formula; symmetry; method; result
Ag2ZnPbTe4 (silver zinc lead telluride); I-4, No. 82; SevenNet-0 (machine-learned potential); lowest zone-center optical phonon frequency (negative if imaginary) 22.63 cm⁻¹
Ba2PdAu3Sb4; P-4m2; r2SCAN+rVV10; "λ_dip (reflectance) 580 nm; reflectance R(λ_dip) 42 %"
Na4Mn3US8 (sodium manganese uranium sulfide); R-3m, No. 166; r2SCAN meta-GGA; "unsigned on-site spin magnetic moment (Mn, w/ SOC) 4.19 μB; unsigned on-site spin magnetic moment (U, w/ SOC) 0.88 μB"
LaVN3 (lanthanum vanadium nitride); P1, No. 1; r2SCAN meta-GGA; "lattice contribution to the thermal conductivity along a at room temperature (Boltzmann transport, r2SCAN functional) 7.84 W/m-K; κ_lat,b (300 K, BTE, r2SCAN) 6.27 W/m-K; c-axis phonon thermal conductivity κ_ph at room temperature (Boltzmann transport equation, r²SCAN meta-GGA) 5.67 W/m-K; κ-weighted median phonon MFP (r2SCAN, BTE, 300 K) 46.2 nm; r2SCAN-BTE orientationally averaged lattice thermal conductivity at room temperature in the isotopically pure limit 6.83 W/m-K; τ_4ph⁻¹/τ_tot⁻¹ for heat-carrying modes (r2SCAN-BTE, T = 300 K) 5.3 %"
YbAs2O6; P-31m, No. 162; r2SCAN meta-GGA; "O quadrupolar coupling constant C_Q (absolute value) 6.89 MHz; highest nuclear quadrupole resonance frequency of oxygen 1.86 MHz"
InVO4 (indium vanadium oxide); Cmcm, No. 63; HSE06 hybrid DFT; theoretical bandgap 4.66 eV
Hf3AgC; Cmcm; r2SCAN meta-GGA; theoretical E_g (with SOC) 0.00 eV
MgBe2ZnSe3S; Cm; r2SCAN meta-GGA; "Se–neighbour distance averaged over the 4 closest atoms 2.373 Å; S–neighbour distance averaged over the 4 closest atoms 2.285 Å"